DFT results

Compound; Symmetry; Functional; Result
Ni6Ca3Sb4As2; Immm; r²SCAN; "colour CIELAB (L*) 75; colour CIELAB (a*) -2; colour CIELAB (b*) 14; colour CIELAB (C*) 14"
Al3Cu2MnTi3; P-62m; r²SCAN; "colour CIELAB (L*) 80; colour CIELAB (a*) 1; colour CIELAB (b*) 6; colour CIELAB (C*) 6"
AuHf4GeN2; P-6m2; r²SCAN; "colour CIELAB (L*) 78; colour CIELAB (a*) 5; colour CIELAB (b*) -2; colour CIELAB (C*) 5"
CuTc4Ti5; P4/mmm; r²SCAN; "colour CIELAB (L*) 79; colour CIELAB (a*) 0.00; colour CIELAB (b*) -2; colour CIELAB (C*) 2"
palladseite (Pd17Se15); -; r²SCAN; "colour CIELAB (L*) 74; colour CIELAB (a*) -2; colour CIELAB (b*) 4; colour CIELAB (C*) 4"
MnNi4; Immm; r²SCAN; "colour CIELAB (L*) 82; colour CIELAB (a*) 3; colour CIELAB (b*) -1; colour CIELAB (C*) 3"
PrScSi; I4/mmm; r²SCAN; "colour CIELAB (L*) 74; colour CIELAB (a*) 2; colour CIELAB (b*) 0.00; colour CIELAB (C*) 2"
Zr6InAl; P4/mmm; r²SCAN; "colour CIELAB (L*) 80; colour CIELAB (a*) -2; colour CIELAB (b*) 1; colour CIELAB (C*) 2"
Zn6Hf2Sc; P6/mmm; r²SCAN; "colour CIELAB (L*) 74; colour CIELAB (a*) 2; colour CIELAB (b*) 7; colour CIELAB (C*) 7"
LaNi2Ge; Pmma; r²SCAN; "colour CIELAB (L*) 76; colour CIELAB (a*) -1; colour CIELAB (b*) 4; colour CIELAB (C*) 4"
AlZn5Sr2; Cmcm; r²SCAN; "colour CIELAB (L*) 85; colour CIELAB (a*) -1; colour CIELAB (b*) 10; colour CIELAB (C*) 10"
InAu4Sc; C2/m; r²SCAN; "colour CIELAB (L*) 82; colour CIELAB (a*) 0.00; colour CIELAB (b*) 5; colour CIELAB (C*) 5"
PdMg3Ba; Pm-3m; r²SCAN; "colour CIELAB (L*) 73; colour CIELAB (a*) -3; colour CIELAB (b*) -2; colour CIELAB (C*) 3"
AgInGa; Pmmm; r²SCAN; "colour CIELAB (L*) 89; colour CIELAB (a*) -2; colour CIELAB (b*) -1; colour CIELAB (C*) 2"
Zn6BaGe2; P4/mmm; r²SCAN; "colour CIELAB (L*) 82; colour CIELAB (a*) -1; colour CIELAB (b*) -6; colour CIELAB (C*) 6"
ScAg2In; P63/mmc; r²SCAN; "colour CIELAB (L*) 77; colour CIELAB (a*) -1; colour CIELAB (b*) 2; colour CIELAB (C*) 3"
GaCu3Ca2Ge4; P-4m2; r²SCAN; "colour CIELAB (L*) 74; colour CIELAB (a*) 2; colour CIELAB (b*) -4; colour CIELAB (C*) 4"
Te3Se; Cmmm; r2SCAN+rVV10; "colour CIELAB (L*) 98; colour CIELAB (a*) 0.00; colour CIELAB (b*) 0.00; colour CIELAB (C*) 0.00"
Pd3Hf2; C2/m; r²SCAN; "colour CIELAB (L*) 68; colour CIELAB (a*) 3; colour CIELAB (b*) -1; colour CIELAB (C*) 3"
Sr7Sb3N2; I4/mmm; r2SCAN+rVV10; "colour CIELAB (L*) 56; colour CIELAB (a*) -2; colour CIELAB (b*) -8; colour CIELAB (C*) 9"
skutterudite RhSb3; -; r²SCAN; "colour CIELAB (L*) 80; colour CIELAB (a*) 0.00; colour CIELAB (b*) 0.00; colour CIELAB (C*) 0.00"
Ba2Zn4Ge3Bi; P-4m2; r²SCAN; "colour CIELAB (L*) 77; colour CIELAB (a*) 0.00; colour CIELAB (b*) -5; colour CIELAB (C*) 5"
ZnRhY2; P2_1/m; r²SCAN; "colour CIELAB (L*) 76; colour CIELAB (a*) 4; colour CIELAB (b*) 1; colour CIELAB (C*) 4"
G-phase Ni16Zr6Si7; -; r²SCAN; "colour CIELAB (L*) 79; colour CIELAB (b*) 6; colour CIELAB (C*) 6"
Sc4PdGa12; Im-3m; r²SCAN; "colour CIELAB (L*) 81; colour CIELAB (a*) 2; colour CIELAB (b*) -1; colour CIELAB (C*) 2"
Ga2LaCa; Fm-3m; r²SCAN; "colour CIELAB (L*) 85; colour CIELAB (a*) -4; colour CIELAB (b*) -3; colour CIELAB (C*) 5"
Pt5Ca2P2; P4/mmm; r²SCAN; "colour CIELAB (L*) 84; colour CIELAB (a*) -3; colour CIELAB (b*) 10; colour CIELAB (C*) 10"
AlCu2La8; C2/m; r²SCAN; "colour CIELAB (L*) 85; colour CIELAB (a*) -2; colour CIELAB (b*) 2; colour CIELAB (C*) 3"
InAg3Ba2; Cm; r²SCAN; "colour CIELAB (L*) 81; colour CIELAB (a*) -1; colour CIELAB (b*) 7; colour CIELAB (C*) 7"
Sn2BiAgTe4; P2/m; r2SCAN+rVV10; "colour CIELAB (L*) 83; colour CIELAB (a*) 4; colour CIELAB (b*) -3; colour CIELAB (C*) 5"
Ni2Pd4As3; Amm2; r²SCAN; "colour CIELAB (L*) 77; colour CIELAB (a*) 1; colour CIELAB (b*) 4; colour CIELAB (C*) 4"
LaCuAuGa2; Imm2; r²SCAN; "colour CIELAB (L*) 80; colour CIELAB (a*) -2; colour CIELAB (b*) 7; colour CIELAB (C*) 7"